Mg3AuAl3Si2 [P-62m] | r2SCAN meta-GGA | plasma frequency 3.64 eV | rms Fermi velocity 6.54 ×10⁵ m/s | resistivity times mean free path 25.6 ×10⁻¹⁶ Ω m² | lowest plasma frequency 3.51 eV | highest plasma frequency 3.87 eV | resistivity times mean free path along best axis 23.9 ×10⁻¹⁶ Ω m²